| Compound | Symmetry | Theory | Remark | Result |
|---|---|---|---|---|
| Ruddlesden-Popper Sr3Fe2O6 | - | PBEsol+U | not the ground state | net magnetisation 9.99 μB per formula unit |
| V12O13 | P-1, no. 2 | HSE06 | - | net moment 0.00 μB/formula unit |
| V3NiSb5 | P-1, no. 2 | r2SCAN+rVV10 | - | magnetic moment 0.00 μB per formula unit |
| BaMgO2 | P3_121, no. 152 | r2SCAN+U | - | magnetic moment per formula unit 0.00 μB |
| Bi2AlO5 | P2_1, no. 4 | r2SCAN+rVV10 | - | magnetic moment per formula unit 0.00 μB |
| La3Ag3Al2 | P21/m | r2SCAN | - | net moment per formula unit 0.00 μB |
| V2CuAl5 | P4/mmm, no. 123 | r2SCAN | the magnetic order is undecided | total magnetic moment 1.91 μB/formula unit |
| MnFeP | P4/nmm, no. 129 | PBEsol | - | total magnetic moment 0.00 μB/formula unit |
| Ag2MnO2 | R-3m, no. 166 | r2SCAN+rVV10 | - | magnetic moment 0.00 μB per formula unit |
| Ga2Ti2Sn2O9 | P2_1, no. 4 | r2SCAN | - | total spin moment per formula unit 0.00 μB |
| Cs2AgNbS4 | Fddd, no. 70 | r2SCAN+rVV10 | - | net magnetisation 0.00 μB per formula unit |
| FeCoB2 | Pmn21 | r2SCAN | - | magnetic moment 1.26 μB per formula unit |
| mcbirneyite (copper(II) orthovanadate) | - | r2SCAN+rVV10 | - | magnetic moment 0.00 μB per formula unit |
| MgV5O12 | P1 | r2SCAN+U | the magnetic order is undecided | magnetic moment per formula unit 3.00 μB |
| FeCo3Pd2 | P3m1, no. 156 | r2SCAN | another spin order may be lower | net magnetic moment per f.u. 8.83 Bohr magnetons |
| CoSr2I6 | C2/m, no. 12 | r2SCAN | another spin order may be lower | total spin moment 3.00 μB/formula unit |
| CaCr3O4 | Pm-3n | r2SCAN+U | - | total spin moment 0.00 μB per formula unit |
| ZrTiMo | Imma, no. 74 | r2SCAN | - | total magnetic moment 0.00 μB/formula unit |
| antiperovskite Fe3RhN | - | r2SCAN | - | magnetic moment 9.61 μB per formula unit |
| GaTi4VO12 | Cmm2, no. 35 | r2SCAN+rVV10 | - | magnetic moment per formula unit 0.00 μB |
| CuFeF4 | I4/mcm, no. 140 | r2SCAN | the magnetic order is undecided | net moment 0.77 μB/formula unit |
| Au3Cr7O12 | P-62m, no. 189 | r2SCAN+U | the magnetic order is undecided | magnetic moment 0.00 μB per formula unit |
| Cu2AgNi3O6 | C2/m, no. 12 | r2SCAN | doubtful; another spin order may be lower | net magnetic moment per f.u. 3.0 Bohr magnetons |
| VPt2S4Te2 | C2/m, no. 12 | r2SCAN+D3(BJ) | another spin order may be lower | total spin moment 1.41 μB per formula unit |